film of trigonal MgCl2(0001) on rhombohedral RbLaO2(0001) | r2SCAN+rVV10 | W_sep 0.142 J m-2 | minimum distance across the interface d_min 3.58 Å | interface dipole Δ 0.340 eV
film of tetragonal Cr5B3(112) on monoclinic YNbO4(22-1) | r2SCAN+rVV10 (remark: this method failed a lab check: work of separation) | W_sep 2.28 J m-2
film of hexagonal WC(10-10) on cubic CdSe(100) | r2SCAN+rVV10 (remark: this method failed a lab check: work of separation) | W_sep 1.20 J m-2
film of MAX-phase V2GaC(0001) on fcc Ag(111) | r2SCAN+rVV10 | W_sep 3.54 J m-2 | minimum distance across the interface d_min 2.83 Å | ΔΦ (V2GaC relative to Ag) 0.419 eV